Calculated properties

formula, space group, theory, result
LaY₂Pt₄, Immm, r²SCAN, Pt 5d orbital occupancy per atom 9.0; band center ε_5d − EF of occupied Pt states -3.35 eV
ZrRuPt₂, P4/mmm, r²SCAN, Zr 4d orbital occupancy per atom 3.0; band center ε_4d − EF of occupied Zr states -3.17 eV; Ru 4d orbital occupancy per atom 7.4; band center ε_4d − EF of occupied Ru states -2.10 eV; Pt 5d orbital occupancy per atom 8.8; band center ε_5d − EF of occupied Pt states -3.90 eV